Calculated properties

| compound | space group | method | result |
|---|---|---|---|
| Hf5In4Al | P4/mmm | DFT-HSE06 | conventional cell volume (10 atoms) 209.4 Å³ |
| MgCr2As2 | P4_2/nmc | r²SCAN+rVV10 | unit cell volume 205.4 Å³; number of formula units Z 2; volume per atom 20.54 Å³ |
| InGa2AlSb4 | Cm | DFT (LDA) | unit cell volume 475.9 Å³; number of formula units Z 2 |
| AgInSO5 | C2/c | DFT-PBEsol | volume of the conventional unit cell (32 atoms) 426.3 Å³; volume per atom 13.32 Å³ |